crystal, space group, method, result
spinel cadmium indate, "Fd-3m, #227", CHGNet 0.3.0 (machine-learned potential), unit cell volume 810.8 Å³; number of formula units Z 8
tetragonal Sr2ScHO3, "P4/nmm, #129", r2SCAN, unit cell volume 213.4 Å³; number of atoms in the cell 14; volume per atom 15.24 Å³
monoclinic K3TcN3, "P21/c, #14", r2SCAN, unit-cell volume (Z = 4) 543.8 Å³; volume per atom 19.42 Å³
tetragonal Ca2ZnPtN, "P4/mmm, #123", HSE06, unit cell volume (Z = 1) 92.09 Å³
tetragonal ScPt2In, "P4/mmm, #123", r2SCAN, volume of the unit cell (4 atoms) 70.56 Å³; volume per atom 17.64 Å³
tetragonal magnesium tantalate, "P-421m, #113", SevenNet-0 (machine-learned potential), unit cell volume 214.4 Å³; number of atoms in the cell 18
trigonal GeBi4Te7, "P-3m1, #164", optB86b-vdW, cell volume V (12 atoms) 399.1 Å³; volume per atom 33.26 Å³
cubic W3Pt, "Pm-3n, #223", TPSS, conventional cell volume 124.4 Å³; number of atoms in the cell 8; volume per atom 15.55 Å³
orthorhombic GaAlNAs, "Pmm2, #25", PET-OMAD-S (machine-learned potential), cell volume V (Z = 1) 64.22 Å³
orthorhombic Ti6NbAl5, "Cmmm, #65", WC, unit-cell volume (24 atoms) 389.2 Å³
tetragonal BaSrCo4C4, "I422, #97", MACE-MPA-0 (machine-learned potential), cell volume V 335.1 Å³; number of atoms in the cell 20; volume per atom 16.75 Å³
tetragonal Ba4Sn, "I4/m, #87", TM, unit-cell volume 509.5 Å³; number of formula units Z 2; volume per atom 50.95 Å³